Calculated properties

| Crystal | Symmetry | Case | Functional | Remark | Result |
|---|---|---|---|---|---|
| film of Rh(110) on cubic ZnS(110) | - | - | r2SCAN+rVV10 | - | shortest distance across 2.21 Å; interface dipole -0.380 eV |
| Ga₄SbP₃ | No. 215 | - | HSE06 | - | theoretical least direct gap 1.09 eV; theoretical band gap with spin-orbit coupling 0.98 eV; density 4.58 g/cm³; energy above competing phases 65 meV/atom |
| GaInCa₆O₂ | No. 225 | - | MACE-MPA-0 (machine-learned potential) | doubtful: the cell and its end members may not have kept one structure | energy of mixing from Ca3InO and Ca3GaO in the Pm-3m structure 3.521 meV/atom |
| TiZr₄Hf₃N₈ | No. 166 | - | r²SCAN | - | formation energy -1.91 eV/atom |
| K₄OSe | No. 14 | - | r2SCAN + SOC | - | valence spin splitting 0.00 meV; valence spin splitting coefficient α 0.00 eV Å; conduction spin splitting 0.00 meV; conduction spin splitting coefficient α 0.00 eV Å |
| WPa₃N₇ | No. 20 | - | r²SCAN | - | volume 13.6 Å³/atom |
| Ga₂NiCa | No. 63 | - | r²SCAN | - | bulk modulus 67 GPa |
| RbKSe | No. 216 | - | HSE06 | - | theoretical band gap 2.81 eV |
| Mo₂W₃Ta₂ | No. 12 | neutral antisite molybdenum on the tungsten sublattice (Mo(W)) (8-fold site), 28-site supercell, all Δμ = 0 relative to the elemental phases | PBEsol | - | formation energy -0.04 eV |
| amorphous Ge30Se36Te34 | - | - | r2SCAN+rVV10 | a learned potential made the glass | harmonic heat capacity (100 K) 0.194 J/(g K); harmonic heat capacity (150 K) 0.226 J/(g K); harmonic heat capacity (200 K) 0.241 J/(g K); harmonic heat capacity (250 K) 0.250 J/(g K); harmonic heat capacity (300 K) 0.255 J/(g K); harmonic heat capacity (400 K) 0.260 J/(g K) |
| YbPdO3 | Cmcm | - | HSE06 | - | theoretical least direct gap 0.96 eV |
| VW2MoCr | P21/m | - | r²SCAN | - | volume 14.5 Å³/atom |
| glassy In₀.₆₆Zn₀.₁₆Ga₀.₁₁Sn₀.₀₇O₁.₄₆ | - | - | r2SCAN+rVV10 | a learned potential made the glass | mean Born charge (Ga) 2.93 e; mean Born charge (In) 3.25 e; mean Born charge (O) -2.13 e; mean Born charge (Sn) 3.95 e; mean Born charge (Zn) 2.17 e |
| Pd2Pt5Zn | I4/mmm | - | r²SCAN | - | bulk modulus 231 GPa |
| Au₂SrBa | No. 38 | - | r²SCAN | - | field gradient Vzz (Ba) -1.42 ×10²¹ V/m²; field gradient's asymmetry (Ba) 0.68; quadrupole coupling size (Ba) 8.11 MHz; highest NQR line (Ba) 4.36 MHz; field gradient Vzz (Sr) 2.00 ×10²¹ V/m²; field gradient's asymmetry (Sr) 0.24 |
| film of LiF(100) on RuP₂(101) | - | - | r2SCAN+rVV10 | - | work of separation 0.316 J/m²; shortest distance across 3.06 Å; interface dipole -0.365 eV |